{"compound": "SrAg2GeS4", "space_group": "I222", "method": "r2SCAN+rVV10", "shear modulus [GPa]": 20, "Young's modulus (Y) [GPa]": 53}